## TiBa2OF6 in C2/m, #12, (001) surface plane
r²SCAN+U+rVV10 results
surface energy: 0.5 J/m²

## CuAg2KCl6 in P1, #1
r²SCAN+U+rVV10 results
mean Bader charge (K): 0.87 e
mean Bader charge (Ag): 0.74 e
mean Bader charge (Cu): 1.01 e
mean Bader charge (Cl): -0.56 e

## SnAl2MgSr in Imm2, #44
DFT (r2SCAN) results
quadrupole coupling size (Mg): 4.09 MHz
highest NQR line (Mg): 1.15 MHz
field gradient Vzz (Sn): -13.8 ×10²¹ V/m²
field gradient's asymmetry (Sn): 0.20

## Bi3Au4Sb in Pm-3m, #221
r²SCAN+rVV10 results
mean Bader charge (Au): -0.60 e
mean Bader charge (Bi): 0.63 e
mean Bader charge (Sb): 0.49 e

## SnHfO4 in Cmmm, #65
DFT (r2SCAN) results
rms displacement along one axis at 298 K (Hf): 0.058 Å
rms displacement along one axis at 298 K (Sn): 0.054 Å
rms displacement along one axis at 298 K (O): 0.073 Å

## KCuZrSe3 in Cmcm, holes
r²SCAN + SOC results
remark: The undoped crystal's own electrons and holes change the coefficient by 10 μV/K or more up to 10¹⁹ per cm³ at 600 K and up to 10¹⁹ at 900 K, and the second set's often at heavier doping and lower temperature too. Those values hang on the gap, and on giving electrons and holes the same relaxation time. r2SCAN usually makes a gap too narrow. HSE06 gives these bands a gap of 0.96 eV
highest power factor over relaxation time (300 K): 6.9 ×10¹⁰ W/(m K² s)
highest power factor over relaxation time (600 K): 14 ×10¹⁰ W/(m K² s)
highest power factor over relaxation time (900 K): 21 ×10¹⁰ W/(m K² s)

## Al2Ag3Mg in P4/mmm, #123
DFT (r2SCAN) results
electrons per atom (filled shells, Ag 4d): 9.8
band centre from the Fermi level (filled shells, Ag 4d): -6.14 eV
electrons per atom (filled shells, Al 3p): 2.6
band centre from the Fermi level (filled shells, Al 3p): -4.22 eV

## Ga2Rh4La3 in C2/m, #12
DFT (r2SCAN) results
interband ε2 (0.5 eV): 65
interband ε2 (0.75 eV): 39
interband ε2 (1 eV): 33
interband ε2 (1.25 eV): 29
interband ε2 (1.5 eV): 22
interband ε2 (2 eV): 19